rock-salt TiN (Fm-3m) by DFT-PBEsol → electronic DOS in a window of about ±0.2 eV centered on the Fermi energy 0.404 states/eV per atom, average v_F 7.307 10⁵ m/s, direction-averaged Drude plasma frequency 7.913 eV, ⟨ρλ⟩ (orientational average) 5.961 10⁻¹⁶ Ω m² [expt.: plasma energy 7 eV]
cuprite copper(I) oxide, +0.5% isotropic strain within the (001) plane by PET-OMAD-S (machine-learned potential) → energy relative to the unstrained structure 0.012 meV/atom, mean in-plane stress (negative in compression) 0.019 GPa
GaNi₃KS₂ (R-3m) by DFT-r2SCAN → density ρ 4.18 g/cc, ΔE vs. competing phases 120 meV/atom, cohesive energy per atom 3.96 eV per atom, density of states at the Fermi level 0.09 per eV per atom
Ni₃CuI₈ (C2/m), ultrathin sheet, 1-layer-thick film by PBE+D3(BJ) → energy of cleavage 0.31 J/m^2
WMo4 (Fmmm), (010) surface, 6.7 Å film by DFT-PBEsol → vacuum work function 4.85 eV
TaCsS₅ (P2₁) by r²SCAN+rVV10 → calculated electronic band gap 1.77 eV
RbF₃ (R-3m) by DFT-HSE06 → calculated smallest direct band-gap energy E_g,dir 4.28 eV
Ir2TiGa (I4/mmm) by DFT-r2SCAN → mean atomic volume 14.4 Å3/atom